DFT results

At the r²SCAN+rVV10 level, ZrCCl$_8$ in #2 shows a total spin moment of 0.00 μB/formula unit.
At the r2SCAN level, Na$_2$BaSnS$_4$ in #121 shows a total spin moment of 0.00 μB/formula unit.
According to r2SCAN, SrAlO$_2$F in #20 has a total spin moment of 0.00 μB/formula unit.
At the r²SCAN+rVV10 level, In$_3$AlP$_4$ in #121 shows a total spin moment of 0.00 μB/formula unit.